{"formula": "fcc Al", "xc": "DFT-r2SCAN", "unit cell volume [Å³]": 63.71, "number of atoms in the cell": 4}
{"formula": "La-Rh-Bi compound La4Rh7Bi6", "sg": "Im-3m", "xc": "DFT-r2SCAN", "cell volume [Å³]": 768.1, "number of atoms in the cell": 34}
{"formula": "La4PtSeTe2", "sg": "Imma", "xc": "DFT-r2SCAN", "cell volume V [Å³]": 1014, "number of formula units Z": 4}
{"formula": "zirconium hafnium vanadium nitride Zr4HfVN6", "sg": "C2/m", "xc": "DFT-PBEsol", "unit-cell volume (Z = 2) [Å³]": 302.2, "volume per atom [Å³]": 12.59}
{"formula": "Al2PAs", "sg": "F-43m", "xc": "DFT-r2SCAN", "volume of the unit cell [Å³]": 1388, "number of atoms in the cell": 64}
{"formula": "scandium rubidium oxide ScRbO2", "sg": "R-3m", "xc": "LDA+U", "conventional cell volume (hexagonal axes, 12 atoms) [Å³]": 166.2}
{"formula": "manganese iron germanide MnFeGe", "sg": "P-3m1", "xc": "DFT-r2SCAN", "unit cell volume [Å³]": 78.72, "number of atoms in the cell": 6}
{"formula": "calcium oxide CaO2", "sg": "C2/c", "xc": "r2SCAN+rVV10", "unit cell volume (12 atoms) [Å³]": 150.0}
{"formula": "Ba-Sr compound Ba5Sr4", "sg": "I4/mmm", "xc": "DFT-PBEsol", "cell volume V (18 atoms) [Å³]": 990.0}
{"formula": "Rh-Cu compound RhCu2", "sg": "P-3m1", "xc": "DFT-r2SCAN", "unit cell volume (3 atoms) [Å³]": 37.24}
{"formula": "yttrium bismuth sulfide Y4BiS3", "sg": "I4/mmm", "xc": "HSEsol", "volume of the unit cell [Å³]": 369.2, "number of atoms in the cell": 16, "volume per atom [Å³]": 23.08}
{"formula": "Al2BP3", "sg": "Imm2", "xc": "DFT (LDA)", "unit cell volume [Å³]": 202.3, "number of formula units Z": 2, "volume per atom [Å³]": 16.86}
{"formula": "copper selenide Cu2Se", "sg": "P4_32_12", "xc": "r2SCAN+rVV10", "conventional cell volume [Å³]": 192.8, "number of atoms in the cell": 12, "volume per atom [Å³]": 16.07}
{"formula": "beryllium mercury zinc telluride BeHg2Zn2Te5", "sg": "R3m", "xc": "DFT-HSE06", "conventional cell volume (hexagonal axes) [Å³]": 904.2, "number of formula units Z": 3}
{"formula": "RbAgGeF6", "sg": "P63mc", "xc": "DFT-HSE06", "volume of the unit cell (18 atoms) [Å³]": 364.1}
{"formula": "Nb3VS10", "sg": "Pm", "xc": "HSE06+D3", "unit cell volume [Å³]": 390.0, "number of atoms in the cell": 14}
{"formula": "potassium gallium tin selenide KGaSnSe4", "sg": "I222", "xc": "PBE+D3", "cell volume (Z = 2) [Å³]": 421.7, "volume per atom [Å³]": 30.12}
{"formula": "yttrium copper cobalt oxide Y24Cu7CoO48", "sg": "P-1", "xc": "r2SCAN+U", "cell volume V (80 atoms) [Å³]": 1030}
{"formula": "titanium sulfide TiS3", "sg": "P2_1/m", "xc": "DFT (LDA)", "unit-cell volume [Å³]": 137.8, "number of atoms in the cell": 8}
{"formula": "RbTiPBr2", "sg": "P-6m2", "xc": "PET-OMat-S (machine-learned potential)", "unit-cell volume [Å³]": 151.9, "number of formula units Z": 1}
{"formula": "Ni-Sn compound Ni3Sn4", "sg": "C2/m", "xc": "DFT-r2SCAN", "cell volume [Å³]": 248.3, "number of atoms in the cell": 14, "volume per atom [Å³]": 17.73}
{"formula": "barium indium oxide Ba2In2O5", "sg": "Ima2", "xc": "SevenNet-l3i5 (machine-learned potential)", "unit cell volume [Å³]": 638.5, "number of atoms in the cell": 36}
{"formula": "barium lead hafnium oxide BaPbHf2O6", "sg": "P4/mmm", "xc": "SevenNet-0 (machine-learned potential)", "unit cell volume (Z = 1) [Å³]": 146.0}
{"formula": "NaAg3ZrSeS3", "sg": "R3m", "xc": "DFT-PBEsol", "volume of the conventional unit cell (hexagonal axes) [Å³]": 669.8, "number of formula units Z": 3}